Computed values

compound, space group, method, result
C11H9ClN4OS2, P-1, r2SCAN+rVV10, unit cell volume (56 atoms) 641.2 Å³
Be5Zr, #191, rSCAN, volume of the conventional unit cell 62.16 Å³; number of formula units Z 1